DFT results

## amorphous Nb2O5, Ge on Nb's site
HSE06 hybrid DFT results
remark: this method missed its lab check; a learned potential made the glass
standard deviation over sites of the vertical level above valence band (charge 0 to -1): 0.20 eV
standard deviation over sites of the vertical level above valence band (charge -3 to -2): 0.43 eV

## glassy O66.67Si33.33, Ga-for-Si substitution (GaSi)
HSE06 hybrid DFT results
remark: this method missed its lab check; a learned potential made the glass; HSE06 spreads holes too much in silica
standard deviation over sites of the vertical level above valence band (charge 0 to -1): 0.30 eV
standard deviation over sites of the vertical level above valence band (charge -1 to 0): 0.09 eV
standard deviation over sites of the vertical level above valence band (charge -2 to -1): 0.49 eV

## glassy Al28.57Mg14.29O57.14, Ge-for-Al substitution (GeAl)
HSE06 hybrid DFT results
remark: this method missed its lab check; a learned potential made the glass; often inside a band
standard deviation over sites of the vertical level above valence band (charge 0 to -1): 0.42 eV